Y4Ir3Au in P4/mmm (+3% [100] uniaxial strain) was studied in TM, where its electronic DOS in a window of about ±0.2 eV centered on the Fermi energy equals 0.479 states/eV per atom.